DFT results

r2SCAN predicts that Pb5Sn3 in P4/mmm (remark: doubtful) has a density of electronic states g(E) within roughly 0.2 eV on either side of the Fermi level of 0.397 states/eV per atom.